Ca5GeBr12 in C2/m by r2SCAN+rVV10 → Br a-axis RMS displacement at 298 K 0.150 Å, rms displacement u_rms of Br along [010] at T = 298 K 0.151 Å, square root of the c-axis mean-square displacement (MSD) of Br at 298 K 0.156 Å
Sc4AsSb2Bi in P2/m by PET-MAD-S 1.6 (machine-learned potential) → volume 25 A^3/atom